First-principles data

GGA-PBE run on Ti2GeC MAX phase finished: conventional cell volume (8 atoms) = 107.5 Å³
GGA-PBE run on orthorhombic Sr2PdO3 (space group No. 71) finished: unit-cell volume = 185.5 Å³, number of formula units Z = 2
WC run on monoclinic sodium antimony disulfide (space group No. 12) finished: unit cell volume = 359.8 Å³, number of formula units Z = 4
MACE-MPA-0 (machine-learned potential) run on monoclinic LaYO4 (space group No. 8) finished: conventional cell volume = 173.1 Å³, number of atoms in the cell = 12
r²SCAN+rVV10 run on triclinic CNS2F5 (space group No. 2) finished: volume of the unit cell (18 atoms) = 259.6 Å³
r²SCAN+rVV10 run on tetragonal RbZn2Sb2 (space group No. 139) finished: cell volume = 281.8 Å³, number of atoms in the cell = 10, volume per atom = 28.18 Å³
LAK run on cubic WRu3 (space group No. 221) finished: conventional cell volume = 58.16 Å³, number of formula units Z = 1
r²SCAN+rVV10 run on rhombohedral Y5IrTe4 (space group No. 166) finished: cell volume V (hexagonal axes, 30 atoms) = 843.3 Å³
PET-OMat-S (machine-learned potential) run on orthorhombic CoBiS (space group No. 31) finished: unit-cell volume (Z = 2) = 110.3 Å³
SevenNet-l3i5 (machine-learned potential) run on Ni2NCl (space group P42) finished: unit cell volume (16 atoms) = 226.2 Å³
r²SCAN+D4 run on Sr2LuBiO6 (space group P21/c) finished: volume of the unit cell = 288.3 Å³, number of formula units Z = 2, volume per atom = 14.41 Å³
r²SCAN run on NbWCo6 (space group Pmm2) (remark: doubtful) finished: volume of the unit cell = 95.03 Å³, number of atoms in the cell = 8